r²SCAN run on CuRu5Si4 (P4/mmm, no. 123), recoil-free γ-ray resonance absorption by ruthenium-99 finished: average isomer shift relative to Ru metal = -0.42 mm/s
HSE06 run on SrLa2AlO (P4/mmm) finished: mean atomic volume = 26.0 Å³/atom
PBEsol run on Cu8La3Zn (P3m1, no. 156) finished: electronic density of states near the Fermi level (within about 0.4 eV) = 0.589 states/eV per atom
r2SCAN+rVV10 run on Ru(11-20)/ML ZrNCl junction finished: unrelaxed W_sep = 0.845 J m-2, vertical distance between the monolayer and the surface = 2.455 angstrom, work function Φ of the contact = 4.405 eV, vacuum level shift on adding the 2D layer = 0.227 eV
r²SCAN run on IrPt2 (P-3m1, no. 164) finished: plasma frequency = 7.68 eV, r.m.s. Fermi speed = 4.91 ×10⁵ m/s, electrical resistivity times electron MFP = 4.55 ×10⁻¹⁶ Ω m², lowest free-carrier plasma energy = 7.29 eV, Drude plasma energy (maximum over directions) = 7.86 eV, electrical resistivity times electron mean free path (ρ·λ) for transport along the best axis = 4.48 ×10⁻¹⁶ Ω m²
PBEsol run on HfInSn (Cmcm, no. 63) finished: frequency of the lowest Γ-point optical mode (negative values denote imaginary frequencies) = 62.96 cm⁻¹
r2SCAN+rVV10 shifted to the HSE06 gap run on CuK2S4Ta (Fddd, no. 70) finished: refractive index in the long-wavelength limit = 2.15, optical dielectric constant = 4.63, index of refraction n for 589 nm light = 2.26, optical birefringence (λ → ∞) = 0.194, birefringence (λ = 589 nm) = 0.235, Vd = 13
r2SCAN+rVV10 shifted to the HSE06 gap run on C3H6ClN3 (P21/c) finished: refractive index at 589 nm at 21° to the c axis = 1.66, b-axis refractive index at 589 nm = 1.68, refractive index n at 54° from [100] (λ = 589 nm) = 1.76
r²SCAN run on CrGaV4 (C2/m, no. 12) finished: unsigned quadrupole coupling constant (QCC) of Ga = 4.20 MHz, highest zero-field quadrupole resonance frequency of the Ga nuclei = 2.17 MHz
r2SCAN+rVV10 run on C8H10BaN2O7 (C2/c, no. 15), (11-1)-oriented surface, outermost layer H2O (out of CH4O2N), subsurface CH, C (out of CO), O (out of CO), H, BaCO, CH2ON (out of CH4O2N) and CON, from the bulk band edges finished: surface electron affinity χ = 1.89 eV
r²SCAN run on TlHf21Sb13N15 (R3) finished: bulk elastic modulus = 39 GPa
r2SCAN+rVV10 with HSE06 band edges run on C6H2PO2F5 (P2_1, no. 4), vacancy on the H sublattice (VH), site 2a at 0.47 0.0 0.89 finished: (0/+1) defect level above the top of the valence band = 1.73 eV, (0/+1) defect level below the bottom of the conduction band = 3.31 eV, (−1/0) defect level above the top of the valence band = 2.72 eV, (−1/0) defect level below the bottom of the conduction band = 2.32 eV
a learned potential run on Si–Sc–Ti–O–N glass (24.7 at.% Si, 11.7 at.% Sc, 2.7 at.% Ti, 37.7 at.% O and 23.1 at.% N) finished: density (d) = 3.034 g/cc, atomic number density = 80.164 atoms/nm³, coordination number averaged over all cations = 4.559
r²SCAN run on K4CdAs2 (R-3m) finished: electronic contribution to the dielectric constant from r2SCAN = 4.74
r²SCAN run on Al7CaCu2Y2 (R-3m, no. 166) finished: C_abs/V of a small sphere in water (400–700 nm) = 13 μm²/μm³, C_abs/V of a small sphere in water (700–1350 nm) = 4.4 μm²/μm³
r²SCAN run on AlZn2 (P-3m1, no. 164) finished: unscreened plasma energy of the conduction electrons = 9.76 eV, minimum principal-axis bare plasma energy ħω_p,min = 9.68 eV, lowest volume plasmon energy Ep = 13.62 eV, plasmonic FOM (−Re ε/Im ε) at 633 nm = 1.4, solar absorptance at zero transmittance = 13 %, luminous transmittance of a 10 nm thick film = 11 %